Simulation summary

Q: What does HSE06 give for Al2GeO4(OH)2 (No. 15)?
A: The computed least direct gap is 6.37 eV.

Task: estimate the r2SCAN+U+rVV10 result for K2MnInCl6 (P-1).
Answer: computed least direct gap 1.95 eV

Q: What does HSE06 give for K4CoP2S8 (No. 2)?
A: The computed least direct gap is 3.07 eV.

Task: estimate the HSE06 result for As2TeS2 (Cm).
Answer: computed least direct gap 1.46 eV and computed band gap with spin-orbit coupling 0.88 eV

Task: estimate the HSE06 result for La4O4Se2S (No. 38).
Answer: computed least direct gap 2.53 eV and computed band gap with spin-orbit coupling 2.49 eV

Q: What does HSE06 give for Ra3Y2O5Cl2 (No. 139)?
A: The computed least direct gap is 5.25 eV, the computed band gap with spin-orbit coupling is 5.19 eV and the computed least direct gap with spin-orbit coupling is 5.21 eV.

Task: estimate the HSE06 result for ordered Hg0.25Cd0.5Zn0.25Sb (No. 24).
Answer: computed least direct gap 1.44 eV, density 5.01 g/cm³ and energy above competing phases 85 meV/atom

Task: estimate the HSE06 result for NaCu2(SO4)2(OH)·H2O (No. 8).
Answer: computed least direct gap 4.27 eV

Task: estimate the r2SCAN+rVV10 result for TlLaSiSe4 (No. 4).
Answer: computed least direct gap 2.38 eV and computed band gap with spin-orbit coupling 2.19 eV

Task: estimate the r2SCAN result for SrCaSi (No. 62).
Answer: computed least direct gap 0.71 eV

Q: What does HSE06 give for ordered Rb0.5K1.5PaSe3 (No. 12)?
A: The computed least direct gap is 2.21 eV.

Q: What does HSE06 give for MgCdSeS (P3m1)?
A: The computed least direct gap is 2.39 eV.